Calculated properties

Compound  Functional  Remark  Result
Immm LiC (101) covered by P$\bar{6}$m2 WC (10$\bar{1}$0)  r2SCAN+rVV10 with HSE06 band edges  this method failed a lab check: a barrier's change between two metals on one substrate  electron barrier 3.09 eV; hole barrier 1.56 eV
Nb$_{5}$Si$_{3}$ on top of GaN (0001)  r2SCAN with HSE06 band edges  this method failed its lab check  electron barrier 1.05 eV; hole barrier 2.10 eV
Fdd2 Y3Ge5(010) on P21/c TaON(100)  r2SCAN+rVV10 with HSE06 band edges  this method failed a lab check: a barrier's change between two metals on one substrate  electron barrier 0.351 eV; hole barrier 2.73 eV
Ir(001) on HfO2(110) (polar orthorhombic hafnia structure)  r2SCAN+rVV10 with HSE06 band edges  -  electron barrier 3.13 eV
Pm-3m ZrIr3(100) on Fm-3m LiF(100)  r2SCAN+rVV10 with HSE06 band edges  this method failed a lab check: a barrier's change between two metals on one substrate  electron barrier 5.06 eV; hole barrier 6.79 eV
P$\bar{6}$2m SrP (10$\bar{1}$0) covered by Im$\bar{3}$m Ta (100)  r2SCAN+rVV10 with HSE06 band edges  this method failed a lab check: a barrier's change between two metals on one substrate  electron barrier 0.26 eV; hole barrier 0.88 eV
P6$_{3}$/mmc K$_{3}$P (0001) covered by Im$\bar{3}$m Cr (100)  r2SCAN+rVV10 with HSE06 band edges  this method failed a lab check: a barrier's change between two metals on one substrate  electron barrier 0.46 eV; hole barrier 0.42 eV
F$\bar{4}$3m InAs (110) covered by I4/mmm WSi$_{2}$ (101)  r2SCAN+rVV10 with HSE06 band edges  this method failed a lab check: a barrier's change between two metals on one substrate  electron barrier -0.72 eV; hole barrier 1.01 eV
Fm$\bar{3}$m K$_{2}$Se (111) covered by P6$_{3}$/mmc Ru (0001)  r2SCAN+rVV10 with HSE06 band edges  this method failed a lab check: a barrier's change between two metals on one substrate  electron barrier -0.44 eV; hole barrier 3.41 eV
Cmcm Ca$_{3}$VN$_{3}$ (010) covered by Fm$\bar{3}$m Ag (111)  r2SCAN+rVV10 with HSE06 band edges  this method failed a lab check: a barrier's change between two metals on one substrate  electron barrier 1.32 eV; hole barrier 0.59 eV
PdGe on top of InP (110)  r2SCAN with HSE06 band edges  this method failed a lab check: a barrier's change between two contacts on one III–V crystal; this method failed a lab check: a barrier's change between two nitrides or other such compounds on Si or Ge  electron barrier 0.33 eV; hole barrier 1.01 eV
CeO$_{2}$ (111) (fluorite type) covered by Co (0001)  r2SCAN+rVV10 with HSE06 band edges  -  electron barrier 0.83 eV
F$\bar{4}$3m CuI (110) covered by I4/mcm Mo$_{2}$B (211)  r2SCAN+rVV10 with HSE06 band edges  this method failed a lab check: a barrier's change between two metals on one substrate  electron barrier 1.28 eV; hole barrier 1.27 eV
HfGa$_{2}$ on top of GaP (001)  r2SCAN with HSE06 band edges  this method failed its lab check  electron barrier 0.93 eV; hole barrier 1.31 eV
PtSi on top of InAlAs$_{2}$ (110)  r2SCAN with HSE06 band edges  this method failed a lab check: a barrier's change between two contacts on one III–V crystal; this method failed a lab check: a barrier's change between two nitrides or other such compounds on Si or Ge  electron barrier 0.54 eV; hole barrier 0.82 eV
amorphous La$_{0.6}$Al$_{0.4}$O$_{1.29}$N$_{0.14}$/4H-SiC insulator-semiconductor interface  r2SCAN with hybrid band edges  a learned potential made the glass; this method failed a lab check: barrier for electrons  electron barrier 0.584 eV
Pnnm FeAs$_{2}$ (101) covered by Fm$\bar{3}$m Pt (100)  r2SCAN+rVV10 with HSE06 band edges  this method failed a lab check: a barrier's change between two metals on one substrate  electron barrier 0.803 eV; hole barrier 0.520 eV
ScPd$_{2}$Ga on top of Ga$_{2}$AsP (001)  r2SCAN with HSE06 band edges  this method failed its lab check  electron barrier 0.54 eV; hole barrier 1.27 eV
Ti$_{2}$AlC on top of AlN (0001)  r2SCAN with HSE06 band edges  this method failed its lab check  electron barrier 3.16 eV; hole barrier 2.45 eV
P63/mmc Ti3Al(10-10) on P21/c Pb2O3(10-2)  r2SCAN+rVV10 with HSE06 band edges  this method failed a lab check: a barrier's change between two metals on one substrate  electron barrier 0.188 eV; hole barrier 1.80 eV
Ia$\bar{3}$ AgSbF$_{6}$ (110) covered by Fm$\bar{3}$m Au (110)  r2SCAN+rVV10 with HSE06 band edges  this method failed a lab check: a barrier's change between two metals on one substrate  electron barrier 2.26 eV; hole barrier 1.07 eV
ML WSe$_{2}$ in contact with Ag (111)  r2SCAN+rVV10 with HSE06 band edges  this method failed a lab check: a barrier's change between two contacts, against spectra  electron barrier 0.518 eV; hole barrier 1.23 eV
amorphous Hf$_{0.9}$Lu$_{0.1}$O$_{1.95}$/Si insulator-semiconductor interface  r2SCAN with hybrid band edges  a learned potential made the glass; this method failed its lab check  electron barrier 1.432 eV; hole barrier 3.639 eV
P4/nmm BaZrN$_{2}$ (001) covered by Im$\bar{3}$m V (100)  r2SCAN+rVV10 with HSE06 band edges  this method failed a lab check: a barrier's change between two metals on one substrate  electron barrier -0.0751 eV; hole barrier 2.06 eV
F$\bar{4}$3m CdTe (110) covered by P6$_{3}$/mmc C (0001)  r2SCAN+rVV10 with HSE06 band edges  this method failed a lab check: a barrier's change between two metals on one substrate  electron barrier 0.431 eV; hole barrier 0.860 eV
Ho on BAs(001)  r2SCAN with HSE06 band edges  this method failed a lab check: a barrier's change between two contacts on one III–V crystal; this method failed a lab check: a barrier's change between two nitrides or other such compounds on Si or Ge; 4f levels left out  electron barrier 1.14 eV; hole barrier 0.62 eV
Pbam Ti9Se2(010) on Pnnm PtO2(100)  r2SCAN+rVV10 with HSE06 band edges  this method failed a lab check: a barrier's change between two metals on one substrate  electron barrier 0.98 eV; hole barrier 1.14 eV
F$\bar{4}$3m GaN (110) covered by P6$_{3}$/mmc Be (0001)  r2SCAN+rVV10 with HSE06 band edges  this method failed a lab check: a barrier's change between two metals on one substrate  electron barrier 0.72 eV; hole barrier 2.29 eV
I$\bar{4}$2d CaGeN$_{2}$ (101) covered by P6$_{3}$/mmc Nb$_{2}$AlC (0001)  r2SCAN+rVV10 with HSE06 band edges  this method failed a lab check: a barrier's change between two metals on one substrate  electron barrier 1.65 eV; hole barrier 2.36 eV
YCu$_{2}$ on top of GaSb (110)  r2SCAN with HSE06 band edges  this method failed its lab check  electron barrier 0.09 eV; hole barrier 0.45 eV
Im-3m Cr(100) on P21/c Ag2SiS3(001)  r2SCAN+rVV10 with HSE06 band edges  this method failed a lab check: a barrier's change between two metals on one substrate  electron barrier 1.27 eV; hole barrier 1.23 eV
Fm$\bar{3}$m KF (100) covered by Im$\bar{3}$m K (100)  r2SCAN+rVV10 with HSE06 band edges  this method failed a lab check: a barrier's change between two metals on one substrate  electron barrier 1.66 eV; hole barrier 6.74 eV